Within r2SCAN meta-GGA, SrCoAl4 [Pmma, no. 51] is found to have a C44 of 68.2 GPa, a C55 of 37.3 GPa and a C66 of 80.6 GPa.
La4SnPSe2 [P2/m, no. 10] was studied in r²SCAN+rVV10, where its C44 equals 54.6 GPa, its C55 equals 53.7 GPa, its C66 equals 39.8 GPa, its C15 equals -21.6 GPa, its C25 equals 19.5 GPa and its C35 equals -0.3 GPa.
La3Pd4Al4 [Immm, no. 71] was studied in r2SCAN meta-GGA, where its C11 equals 160 GPa, its C12 equals 86.1 GPa, its C13 equals 66.9 GPa, its C22 equals 127 GPa, its C23 equals 58.6 GPa and its C33 equals 139 GPa.
C7H6NNaO3S2 [P212121, no. 19] was studied in r²SCAN+rVV10, where its C44 equals 11.2 GPa, its C55 equals 7.1 GPa and its C66 equals 12.0 GPa.
Within r2SCAN meta-GGA, Sr2IrSn2 [C2/m, no. 12] is found to have a C11 of 67.5 GPa, a C12 of 34.3 GPa, a C13 of 36.4 GPa, a C22 of 92.8 GPa, a C23 of 39.1 GPa and a C33 of 86.6 GPa.
Within r2SCAN meta-GGA, La4C5Cl2 [C2/m, no. 12] is found to have a C44 of 34.8 GPa, a C55 of 44.2 GPa, a C66 of 24.7 GPa, a C15 of -34.9 GPa, a C25 of 16.1 GPa and a C35 of -7.0 GPa.
cubic lithium bismuthide was studied in r2SCAN meta-GGA, where its C11 equals 41.9 GPa, its C12 equals 23.6 GPa and its C44 equals 43.8 GPa.
Within r2SCAN meta-GGA, zinc silicate [Pnma, no. 62] (remark: elastically unstable) is found to have a C11 of 193 GPa, a C12 of 113 GPa, a C13 of 93.5 GPa, a C22 of 247 GPa, a C23 of 105 GPa and a C33 of 312 GPa.
GeVMoO6 [Pc] was studied in r²SCAN+U and HSE06, where its C46 equals 5.2 GPa.
Within r²SCAN+U, Ca2BiNiO6 [P21/m, no. 11] is found to have a C46 of 0.0 GPa.
Sr3Ag2 [R-3, no. 148] was studied in r2SCAN meta-GGA, where its C15 equals -0.3 GPa.
epidote (Ca2FeAl2Si3O12(OH)) was studied in r²SCAN+U, where its C44 equals 49.5 GPa, its C55 equals 56.6 GPa, its C66 equals 73.5 GPa, its C15 equals -6.6 GPa, its C25 equals 13.0 GPa and its C35 equals 3.1 GPa.
Within r²SCAN+rVV10, SnSbAs [Imm2, no. 44] is found to have a C11 of 131 GPa, a C12 of 65.4 GPa, a C13 of 15.1 GPa, a C22 of 127 GPa, a C23 of 15.2 GPa and a C33 of 84.9 GPa.
SmPtGa [Pnma, no. 62] was studied in r2SCAN meta-GGA, where its C44 equals 52.1 GPa, its C55 equals 15.4 GPa and its C66 equals 26.6 GPa.
Sr3PdP4 [Immm, no. 71] was studied in r2SCAN meta-GGA, where its C44 equals 40.1 GPa, its C55 equals 27.1 GPa and its C66 equals 18.4 GPa.
NaSc3(H2PO3)6(HPO3)2 [P-1, no. 2] was studied in r2SCAN meta-GGA, where its C44 equals 27.1 GPa, its C55 equals 18.0 GPa, its C66 equals 18.0 GPa, its C14 equals -1.7 GPa, its C15 equals -7.2 GPa and its C16 equals -6.9 GPa.
La3Ru2Zn9 [Immm, no. 71] was studied in r2SCAN meta-GGA, where its C44 equals 16.9 GPa, its C55 equals 40.8 GPa and its C66 equals 49.5 GPa.
Within r²SCAN+U, BaMg4Mn6O15 [Im-3m] is found to have a C11 of 222 GPa, a C12 of 96.0 GPa and a C44 of 89.7 GPa.
C14H22Cd2N6O12 [P-1, no. 2] was studied in r²SCAN+rVV10, where its C24 equals -2.8 GPa, its C25 equals -0.3 GPa, its C26 equals -1.6 GPa, its C34 equals -4.2 GPa, its C35 equals -3.7 GPa and its C36 equals -3.5 GPa.
Within r2SCAN meta-GGA, Ba2Co2As2N [P-1] is found to have a C11 of 112 GPa, a C12 of 25.5 GPa, a C13 of 37.2 GPa, a C22 of 134 GPa, a C23 of 31.0 GPa and a C33 of 81.7 GPa.
MgCo3P8O24 [C2, no. 5] was studied in r²SCAN+U, where its C46 equals -5.0 GPa.
Within r2SCAN meta-GGA, Sc7Al [Fm-3m, no. 225] is found to have a C11 of 81.3 GPa, a C12 of 48.1 GPa and a C44 of 54.1 GPa.
LaAg7Al5 [Imm2, no. 44] was studied in r2SCAN meta-GGA, where its C11 equals 163 GPa, its C12 equals 57.1 GPa, its C13 equals 58.3 GPa, its C22 equals 171 GPa, its C23 equals 60.6 GPa and its C33 equals 181 GPa.
C3H13CaO11P [P21, no. 4] was studied in r²SCAN+rVV10, where its C46 equals -0.4 GPa.
Within r2SCAN meta-GGA, TiNbCAs [P63mc, no. 186] is found to have a C11 of 340 GPa, a C12 of 108 GPa, a C13 of 135 GPa, a C33 of 364 GPa and a C44 of 176 GPa.
Within r2SCAN meta-GGA, vanadium(V) oxide [Cc, no. 9] is found to have a C46 of -6.5 GPa.
C22H28MnN4O6 [P-1] was studied in r²SCAN+rVV10, where its C11 equals 32.5 GPa, its C12 equals 13.1 GPa, its C13 equals 25.9 GPa, its C22 equals 25.7 GPa, its C23 equals 18.8 GPa and its C33 equals 66.6 GPa.
Ca3MgRh [C2/m] was studied in r2SCAN meta-GGA, where its C11 equals 48.7 GPa, its C12 equals 12.9 GPa, its C13 equals 23.1 GPa, its C22 equals 55.4 GPa, its C23 equals 29.3 GPa and its C33 equals 41.8 GPa.
Within r2SCAN meta-GGA, ordered Sr0.5Ca0.5Zn2 [Imm2, no. 44] is found to have a C44 of 22.3 GPa, a C55 of 28.4 GPa and a C66 of 13.3 GPa.
Within r2SCAN meta-GGA, SrSO4 [P21/c] is found to have a C11 of 146 GPa, a C12 of 37.9 GPa, a C13 of 36.9 GPa, a C22 of 129 GPa, a C23 of 37.2 GPa and a C33 of 113 GPa.
Ag6TaVS8 [P-4m2, no. 115] was studied in r²SCAN+rVV10 and r²SCAN, where its C11 equals 39.0 GPa, its C12 equals 28.1 GPa, its C13 equals 12.4 GPa, its C33 equals 54.8 GPa, its C44 equals 5.4 GPa and its C66 equals 21.1 GPa.
Th7Ir3 [P63mc, no. 186] was studied in r2SCAN meta-GGA, where its C11 equals 127 GPa, its C12 equals 68.8 GPa, its C13 equals 55.1 GPa, its C33 equals 110 GPa and its C44 equals 24.2 GPa.